Computed values

Formula  Space group  Method  ΔEf [eV per atom]
Cl2 Hf1 N2 Ti1  P2_1/m  r²SCAN+rVV10  -2.02
B7 Be1  Ima2  DFT-r2SCAN  -0.07